DFT results

| crystal | symmetry | theory | energy above the hull (EAH) [meV atom⁻¹] | cohesive energy per atom [eV atom⁻¹] | total DOS at the Fermi energy [per eV per atom] | γ_band [mJ/(mol K²)] | theoretical density [g/cm3] | formation energy with SOC [eV atom⁻¹] |
|---|---|---|---|---|---|---|---|---|
| Ti-Ta-W compound Ti₂TaW | Imma, #74 | DFT-r2SCAN | 106 | 6.27 | 1.29 | 12.16 | 11.23 | 0.057 |